Calculations on BaB2Se6 [Cmce] with r²SCAN yield a constant-volume heat capacity at 50 K of 81.0 J/(mol K), a constant-volume heat capacity at 100 K of 130.5 J/(mol K), a constant-volume heat capacity at 200 K of 172.8 J/(mol K), a constant-volume heat capacity at 298 K of 193.5 J/(mol K), a constant-volume heat capacity at 600 K of 215.1 J/(mol K) and a constant-volume heat capacity at 1000 K of 220.5 J/(mol K).

With PBEsol+DMFT, we obtain for the (100) surface plane of TiAgIn [C2/m] (14.3 Å film) a coefficient of the T-linear term in the electronic heat capacity of 14.358 mJ/(mol K²).

Calculations on Rb3U3GeSe8 [R-3m] with r2SCAN+rVV10 yield a convex hull distance ΔE_hull of 33 meV/atom, a cohesion energy of 4.48 eV per atom, an electronic density of states at the Fermi level N(EF) of 0.27 per eV per atom, a γ_bare of 9.4 mJ/(mol K²), a ρ_calc of 5.73 g/cm³ and a formation energy E_f calculated with spin–orbit coupling (SOC) of -1.397 eV per atom.

Calculations on CuZn2O3 [P42/mmc] with PET-OMat, harmonic, at constant volume, on a structure that the potential relaxed and DFT didn't yield a constant-volume heat capacity CV at 298 K (MLIP, harmonic approximation) of 123.0 J/(mol K).